Computed values

## monoclinic WO₂
HSE06 with spin-orbit coupling results
band gap by HSE06 with spin-orbit coupling: 0.00 eV
inversion energy by HSE06 (negative if inverted): 0.49 eV
topological band gap by HSE06: 0.00 eV